Sc2Ru5GeSi2 [P4/mbm] by r2SCAN → V_zz(Sc) -3.02 ×10²¹ V/m², η of the EFG at Sc 0.00, modulus of the scandium nuclear quadrupole coupling e²Qq/h 16.1 MHz, position of the highest-frequency peak in the scandium NQR spectrum 3.45 MHz, V_zz(Ge) 7.79 ×10²¹ V/m², η of the EFG at Ge 0.00
NaAg2MnBr6 [R3] by r²SCAN+U+rVV10 → Ag-4d N(E_F) per eV per Ag atom 0.82, Mn-3d N(E_F) per eV per Mn atom 0.064, Br-4p N(E_F) per eV per Br atom 0.57
Ba2BN2F [Pnma], O on F's site by r²SCAN with HSE06 band edges (remark: further charges may be stable) → emission FWHM at room temperature for electron capture in charge state 0 0.45 eV
NbW7 [R-3m] by r2SCAN → length of lattice vector a 9.002 angstrom, c-axis lattice parameter 11.02 angstrom
filled skutterudite UFe4P12 by r2SCAN → mean U Bader volume 18.0 Å^3, mean Fe Bader volume 9.8 Å^3, mean P Bader volume 14.6 Å^3
Cd2Sb2O7 [Imma] by HSE06 → calculated band gap 2.5 eV
Sc2IrAl3 [P63/mmc] by r2SCAN → total magnon bandwidth W_mag 205 meV
ZrTiMo [Imma] by r2SCAN → modulus of elasticity in shear 37 GPa, Young's modulus (Y) 101 GPa
Zr4Al5C7 [P63/mmc] by r²SCAN+rVV10 → net magnetization 0.0 Bohr magnetons per atom
AgPtO2 [P2/m], N at the O position (NO), site 2m at 0.27 0 0.37, in equilibrium with the phases into which the crystal would decompose by r²SCAN with HSE06 band edges (remark: further charges may be stable) → ΔE_f(q = -1) with the Fermi energy at the VBM 3.58 eV
MgZnGa3 [P21/m] by r2SCAN → real part ε_1 of the complex permittivity for 633 nm light -37, ε″(633 nm) 30
MgCeSn [I4/mmm] by PBEsol → length of lattice vector a 4.426 angstrom, c-axis lattice parameter 16.10 angstrom, volumetric mass density 5.964 g/cc, mean nearest-neighbour distance 3.110 angstrom, minimum first-shell distance around Sn 3.075 angstrom, longest Sn–X distance (X = first-shell neighbor) 3.211 angstrom
SrMg14VO16 [Pmmm] by r²SCAN+U (remark: without LO-TO splitting) → highest-frequency Γ mode without LO–TO splitting 721 1/cm
ordered In0.75Ga0.25As [P-43m] by Meep, on r²SCAN → extinction ratio of the wire grid at 193 nm 16.9 dB, TM transmittance of the wire-grid polarizer at 193 nm 35 %
ordered Zr1.5Ti0.5Pd [Cmmm] by r2SCAN → Drude plasma frequency 3.01 eV, r.m.s. Fermi speed 2.96 ×10⁵ m/s, resistivity–mean free path product (ρλ) 17.4 ×10⁻¹⁶ Ω m², minimum plasma frequency 2.84 eV, largest intraband plasma frequency 3.19 eV, ρ_0λ along the best axis 15.8 ×10⁻¹⁶ Ω m²
a-Sb28Ge22Si20Te30 by r²SCAN+rVV10 (remark: a learned potential made the glass; this method failed its lab check; its conductivities tend to be low) → κ_AF at 100 K 0.143 W m⁻¹ K⁻¹, κ_AF at 150 K 0.151 W m⁻¹ K⁻¹, κ_AF at 200 K 0.154 W m⁻¹ K⁻¹, κ_AF at 250 K 0.155 W m⁻¹ K⁻¹, κ_AF at 400 K 0.157 W m⁻¹ K⁻¹, κ_AF at 500 K 0.157 W m⁻¹ K⁻¹
Hf10MoWCu4 [Cmmm] by PBEsol (remark: doubtful: the cells may differ in a second way, such as a distortion that only some of them made, so their differences needn't come from the stated change) → mean nearest-neighbour distance 2.828 angstrom, mean separation ⟨d⟩ between tungsten and its 14 closest neighbors 3.073 angstrom
C8H16N2O12Se2V2 [P-1] by r²SCAN+rVV10 → second-order elastic constant C24 5.0 GPa, second-order elastic constant C25 0.4 GPa, second-order elastic constant C26 2.2 GPa, second-order elastic constant C34 -1.0 GPa, second-order elastic constant C35 7.6 GPa, second-order elastic constant C36 -0.5 GPa
Mn2ScInO6 [R3], at 600 kelvin by r²SCAN+U → lattice thermal conductivity (k_L) 4.0 W m⁻¹ K⁻¹, isotopically pure lattice thermal conductivity 4.0 W m⁻¹ K⁻¹, lattice thermal conductivity of a polycrystal with 100 nm grains 3.0 W m⁻¹ K⁻¹, lattice thermal diffusivity 1.1 mm²/s, isochoric heat capacity Cv 3.47 MJ/(m³ K), heat-capacity-weighted phonon–phonon linewidth in per cent of frequency 3.6
Fm-3m MgS(100) on F-43m InAs(110) by r²SCAN+rVV10 with HSE06 band edges → VBM of MgS relative to InAs -0.912 eV, CBM of MgS relative to InAs 2.63 eV
Ca2ScTaO6 [P21/m] by r2SCAN → ΔE_hull 23 meV per atom, crystal binding energy relative to isolated atoms 6.80 eV atom⁻¹, volumetric mass density 5.46 g/cc, DFT+SOC formation energy -3.477 eV atom⁻¹
Bi6HfO8(PO4)2 [C2], Pb at the Bi position (PbBi), Wyck. 4c, x/a = 0.01, y/b = 0, z/c = 0.35 by HSE06 (remark: further charges may be stable) → ε(−/+) − E_v 0.77 eV, E_c − ε(−/+) 3.34 eV
NaHg2UCl6 [Fm-3m] by r²SCAN+U → shortest U–Cl distance 2.54 angstrom, shortest Na–Cl distance 2.87 angstrom, shortest Hg–Cl distance 3.83 angstrom
Hf2Pt2AlSb [I-42d] by r2SCAN → m_e* (∥ ab) 0.72 m₀, electron effective mass along the c axis 1.0 m₀
CsAu(N3)4 [C2/c] by r2SCAN → enthalpy of formation 0.5 eV atom⁻¹
χ-phase Ti5Re24 by r2SCAN → DOS(E_F) (with SOC) 0.84 per eV per atom
Y4ZrSi3 [P-31m] by r2SCAN → ρλ figure of merit along the worst transport axis 44.6 ×10⁻¹⁶ Ω m², degree of transport spin polarisation 1 %
Cs2SrSn2Se4 [C2/m] by r²SCAN+rVV10 → ΔE_hull 11 meV per atom, crystal binding energy relative to isolated atoms 3.63 eV atom⁻¹, volumetric mass density 4.87 g/cc, DFT+SOC formation energy -1.270 eV atom⁻¹
CsSc2AsSe2 [P63/mmc] by r²SCAN+rVV10 → atomic volume 26 Å³ per atom
Sr3AlSb3 [Cmce], (201) surface, ending in Sr over Sb, Sr, Sb, Al, Sr, Sb and Sr, from the bulk band edges by HSE06 → E_vac − E_VBM 3.7 eV
Ta7Zn6 [R-3m] by PET-OMAD-S (machine-learned potential) → enthalpy of formation -0.1 eV atom⁻¹
PtAu2Zn6 [Fmmm] by r2SCAN → ratio of absorption cross-section to particle volume for a small sphere suspended in water at wavelengths of 400 to 700 nm 18 μm²/μm³, ratio of absorption cross-section to particle volume for a small sphere suspended in water at wavelengths of 700 to 1350 nm 2.9 μm²/μm³